Calculations on gadolinium vanadate (GdVO4) (I4_1/amd, No. 141) with r²SCAN+U yield a lowest zone-centre optical mode frequency of 88 cm^-1.